Gd₇Ni₂Te₂ [Imm2]
functional: r²SCAN+rVV10
elongation of the Wulff polyhedron: 1.19
flatness of the minimum-surface-energy crystal shape: 1.03
surface area fraction of the dominant form on the equilibrium crystal shape: 36 %
mean surface energy of the equilibrium morphology: 1.00 J/m2
energy of formation of a 5 nm nanocrystal: -0.496 eV/atom
sphericity Ψ of the equilibrium particle shape: 0.939

OTiZr₃ [Pm-3m]
functional: r²SCAN
elongation of the Wulff polyhedron: 1
flatness of the minimum-surface-energy crystal shape: 1
surface area fraction of the dominant form on the equilibrium crystal shape: 41 %
mean surface energy of the equilibrium morphology: 1.78 J/m2
energy of formation of a 5 nm nanocrystal: -0.904 eV/atom
sphericity Ψ of the equilibrium particle shape: 0.94